Crystal & Symmetry & Theory & Result \\
\hline
Xe(111) (Fm$\bar{3}$m)/BaMg$_{2}$Sb$_{2}$(0001) (P$\bar{3}$m1) interface & - & r²SCAN+rVV10 with HSE06 band edges & valence offset (film less substrate) -4.13 eV; conduction offset (film less substrate) 1.67 eV \\
YFe$_{6}$Sn$_{6}$ & P6/mmm & r2SCAN & field gradient Vzz (Y) -0.47 ×10²¹ V/m²; field gradient's asymmetry (Y) 0.00; field gradient Vzz (Fe) 3.22 ×10²¹ V/m²; field gradient's asymmetry (Fe) 0.68 \\
LaPdP & I41md & HSE06 & bulk modulus 111 GPa \\
CsCeBeSe$_{4}$ & P2$_{1}$/m & r²SCAN+rVV10 & mean Bader charge (Cs) 0.80 e; mean Bader charge (Ce) 1.85 e; mean Bader charge (Be) 1.62 e; mean Bader charge (Se) -1.07 e \\